Computed values

| Crystal | Space group | Theory | Remark | K/G | Longitudinal sound velocity v_L [km/s] | S-wave velocity V_S [km/s] | Debye velocity [km/s] | θ_Debye [K] | Theoretical minimum κ_L [W m-1 K-1] |
|---|---|---|---|---|---|---|---|---|---|
| tetragonal GaNi₇P₂ | #139 | DFT (r2SCAN) | metallic, and in good metals electrons carry most of the heat | 2.41 | 6.33 | 3.27 | 3.66 | 484 | 1.4 |